Computed values

Formula, Symmetry, Theory, Energy above the hull (EAH) [meV per atom], Atomization energy per atom [eV per atom], D_calc [g/cc], Spin-orbit-corrected formation energy per atom [eV per atom]
C12H8MnN2Se3Sn, P-1, r²SCAN+rVV10, 157, 5.13, 2.58, -0.096